Simulation summary

- orthorhombic BaNiO₂ in Pnma: r2SCAN unit cell volume 249.6 Å³, number of atoms in the cell 16, volume per atom 15.60 Å³
- monoclinic Cd₃Al₃Sb₃SO₂ in Cm: r2SCAN unit cell volume 574.8 Å³, number of formula units Z 2, volume per atom 23.95 Å³
- tetragonal LiAgB₂S₄ in I-4: revTPSS unit cell volume 245.9 Å³, number of atoms in the cell 16, volume per atom 15.37 Å³
- rhombohedral InGa₄P₃As₂ in R3m: HSE06 unit cell volume (hexagonal axes) 673.2 Å³, number of formula units Z 3
- L12 NdPt₃: MACE-MPA-0 (machine-learned potential) unit cell volume 74.97 Å³, number of atoms in the cell 4
- CuIn2AsTe2 in I-4m2: r2SCAN unit cell volume 356.5 Å³, number of atoms in the cell 12, volume per atom 29.71 Å³
- NbHg2 in I4/mmm: optB86b-vdW unit cell volume 117.6 Å³, number of atoms in the cell 6, volume per atom 19.60 Å³
- ZrTiSe2Te2 in P-3m1: rev-vdW-DF2 unit cell volume 151.2 Å³, number of atoms in the cell 6